crystal & symmetry & functional & remark & result \\
\hline
Gadox (Gd2O2S) & - & r2SCAN & - & elastic constant C11 203 GPa; elastic constant C12 88.4 GPa; elastic constant C13 77.3 GPa; elastic constant C33 197 GPa; elastic constant C44 77.1 GPa; elastic constant C14 2.7 GPa \\
Sr5Fe4MoO15 & C2/m & r2SCAN+U & - & Mo-site V_zz -1.47 ×10²¹ V/m²; asymmetry parameter of the electric field gradient at Mo 0.21; abs(C_Q) for Mo 0.781 MHz; position of the highest-frequency peak in the molybdenum NQR spectrum 0.232 MHz \\
Ti2N(210) on cubic ZnS(110) & - & r2SCAN+rVV10 & - & minimum interfacial distance 2.36 Å; potential step due to the interface dipole -0.802 eV \\
KF(100)/cubic LaAlO3(100) interface & - & r2SCAN+rVV10 with HSE06 band edges & - & E_v(KF) - E_v(LaAlO3) -3.78 eV; E_c(KF) - E_c(LaAlO3) -0.253 eV \\
Ca2Zn17 & R-3m & r2SCAN & - & formation energy -0.20 eV/atom \\
CaO(100)/monoclinic ZrO2(11-1) interface & - & r2SCAN+rVV10 with HSE06 band edges & - & E_v(CaO) - E_v(ZrO2) 1.18 eV; E_c(CaO) - E_c(ZrO2) 1.29 eV \\
Th2N2Se & P-3m1 & r2SCAN & - & per-atom electron population of the occupied Th(6d) states 1.9; DOS-weighted average of E − E_VBM over occupied Th 6d states -2.57 eV; per-atom electron population of the occupied Th(5f) states 0.6; DOS-weighted average of E − E_VBM over occupied Th 5f states -1.49 eV; per-atom electron population of the occupied N(2p) states 3.9; DOS-weighted average of E − E_VBM over occupied N 2p states -1.82 eV \\
YFe4Si2(110) & Pnnm & r2SCAN & - & surface energy 1.87 J/m^2 \\
LiGaSTe & I212121 & r2SCAN+D3(BJ)-ATM & - & formation energy -0.96 eV/atom \\
MgRu2P & Cmcm & PBEsol & - & formation energy -0.46 eV/atom \\
LaMgIn2Al & I-4m2 & r2SCAN & - & electronic DOS at the Fermi energy 0.54 per eV per atom \\
Am(OH)2Cl & P21/m & r2SCAN shifted to the HSE06 gap & - & E_onset (direct absorption, α = 1/μm) 3.40 eV; theoretical excess of the optical onset over the energy gap 0.02 eV; E_onset (direct absorption, α = 10/μm) 3.40 eV; direct optical absorption coefficient α at λ = 589 nm 0.00 per μm; limiting efficiency of a 0.5-micrometre-thick solar cell based on the direct absorption spectrum 1.7 % \\
CaRh2Si & P63/mmc & r2SCAN & - & closest Rh–Si contact distance 2.36 Å; closest Ca–Rh contact distance 3.03 Å; Ca–Ca nearest-neighbor distance 3.09 Å \\
Y5Ir4Pd & P4/mmm & r2SCAN & - & electronic DOS at the Fermi energy 0.35 per eV per atom \\
Sn2PO4 & C2 & r2SCAN+rVV10 & has imaginary modes & most imaginary phonon frequency -56 1/cm \\
CsInNbCl6 & C2/c & r2SCAN+rVV10 & - & Weiss temperature 9.2 K \\